Simulation summary

LaKS2 in No. 166, N dopant on a S site (NS) by r²SCAN+rVV10 with HSE06 band edges → number of unpaired electrons in the +2 charge state 1, number of unpaired electrons in the +1 charge state 0.00, number of unpaired electrons in the 0 charge state 1, number of unpaired electrons in the -1 charge state 0.00